| crystal | symmetry | system | functional | remark | result |
|---|---|---|---|---|---|
| lanthanum molybdenum oxide La2Mo2O7 | No. 58 | neutral La vacancy, lanthanum chemical potential at its upper limit | r²SCAN+U | - | change in net magnetic moment 3 μ_B |
| Pt4Au5 intermetallic | No. 139 | (1 1 0) surface plane, slab thickness = 18.1 Å | HSE06 hybrid DFT | - | near-Fermi-level density of states (DOS, window half-width ≈ 0.2 eV) 0.499 states/eV per atom |
| Sr2Sn(OH)8 | P21/c | - | r2SCAN meta-GGA | - | static dielectric constant 8.5 |
| YSbSe3 | No. 11 | - | r2SCAN meta-GGA | - | density 5.04 g/cm^3; formation energy with respect to competing phases 29 meV atom⁻¹; cohesive energy 4.06 eV per atom |
| indium niobate | No. 12 | - | r2SCAN meta-GGA | - | density 5.26 g/cm^3; formation energy with respect to competing phases 45 meV atom⁻¹; cohesive energy 5.83 eV per atom |
| RbIO3(11-20) (R3m) on SiC(100) (F-43m), coincidence cell 2 | - | - | r²SCAN+rVV10 with HSE06 band edges | - | band offset VBM(film) − VBM(substrate) -1.07 eV; band offset CBM(film) − CBM(substrate) 0.296 eV |
| CaTe2O5 | No. 14 | Te vacancy, site 4e, (x, y, z) = (0.26, 0.68, 0.22), μ limit with the lowest defect E_form | r²SCAN with HSE06 band edges | - | defect formation energy at the valence band maximum (q = +3) 1.51 eV; defect formation energy at the valence band maximum (q = +1) 2.95 eV; defect formation energy at the valence band maximum (q = 0) 4.09 eV; defect formation energy at the valence band maximum (q = -1) 6.28 eV; defect formation energy at the valence band maximum (q = -3) 10.94 eV; defect formation energy at the valence band maximum (q = -4) 13.53 eV |
| ZrPtZn5 | P4/mmm | - | r2SCAN meta-GGA | - | Zr 4d projected DOS at the Fermi level (states/eV per Zr atom) 0.90; Pt 5d projected DOS at the Fermi level (states/eV per Pt atom) 0.16; Zn 3d projected DOS at the Fermi level (states/eV per Zn atom) 0.007 |
| Bi3Tl3Te5Se | No. 8 | - | HSE06 hybrid DFT | - | calculated band gap Eg 0.90 eV |
| GaAg3 intermetallic | No. 221 | - | r2SCAN meta-GGA | - | formation energy from the elements 0.02 eV per atom |
| Ba3WO6 | Fm-3m | electrons | HSE06 with spin–orbit coupling | - | max. power factor/τ (T = 300 K) 13 ×10¹⁰ W/(m K² s); max. power factor/τ (T = 600 K) 36 ×10¹⁰ W/(m K² s); max. power factor/τ (T = 900 K) 60 ×10¹⁰ W/(m K² s) |
| Y3Ru2Rh intermetallic | No. 123 | - | r2SCAN meta-GGA | - | interband ε2 at 3 eV 9.7; interband ε2 at 5 eV 9.7 |
| LaMgAu2Ga2 intermetallic | No. 164 | - | r2SCAN meta-GGA | - | cell volume per atom 20.8 A^3/atom |
| Au3In2Ga intermetallic | No. 63 | - | r2SCAN meta-GGA | - | B0 89 GPa |
| CdLaAsSe | No. 59 | - | r²SCAN+rVV10 | - | density 6.26 g/cm^3; formation energy with respect to competing phases 37 meV atom⁻¹; cohesive energy 4.17 eV per atom |
| wolframite-type magnesium molybdate | - | interstitial H, at the chemical potential limit most favorable to the defect | r²SCAN with HSE06 band edges | further charges may be stable | defect formation energy at the valence band maximum (q = +1) -2.65 eV; defect formation energy at the valence band maximum (q = 0) 0.41 eV |